Cd7HgS8 (space group Cm) by PBEsol => unit cell volume 797.0 Å³, number of formula units Z 2
LN (space group Amm2) by r2SCAN => cell volume V (10 atoms) 123.9 Å³
lead diselenide (space group I4/mcm) by r2SCAN => cell volume (12 atoms) 327.3 Å³
NiS (space group P42/mnm) by r2SCAN => conventional cell volume 127.8 Å³, number of atoms in the cell 8
Ni₃Sb₂ (space group Ibam) by MACE-MPA-0 (machine-learned potential) => conventional cell volume (20 atoms) 321.0 Å³
Nb₂Pt₂S₄Te₃Se (space group P1) by r²SCAN+D3(BJ) => cell volume V 267.0 Å³, number of formula units Z 1
HfSTe (space group P2/m) by BEEF-vdW => unit-cell volume (Z = 2) 172.0 Å³, volume per atom 28.66 Å³
W₃N (space group P6₃22) by r2SCAN => cell volume V 105.7 Å³, number of formula units Z 2
Sc4Te5Se (space group C2/m) by r²SCAN+rVV10 => unit cell volume 569.2 Å³, number of formula units Z 2
LiRa₂ReO₆ (space group Fm3̄m) by PBEsol => unit cell volume 555.6 Å³, number of atoms in the cell 40
ScHf₂TaO₈ (space group I4̄) by MACE-MPA-0 (machine-learned potential) => unit cell volume 268.3 Å³, number of formula units Z 2
Ag8Ir8O27 (space group R3m) by r2SCAN => unit cell volume (hexagonal axes, Z = 3) 1535 Å³, volume per atom 11.90 Å³
wurtzite GaN (space group P63mc) by PBEsol => volume of the unit cell (Z = 2) 46.06 Å³, volume per atom 11.51 Å³
CsTl₂SF (space group P2₁/m) by r²SCAN+rVV10 => unit cell volume (10 atoms) 301.5 Å³
Cd₄HgS₃Te₂ (space group R3m) by Stillinger-Weber (force field) => volume of the conventional unit cell (hexagonal axes) 846.8 Å³, number of atoms in the cell 30, volume per atom 28.23 Å³
In₂AlGaSe₄ (space group P1) by r2SCAN => unit-cell volume 223.7 Å³, number of atoms in the cell 8, volume per atom 27.97 Å³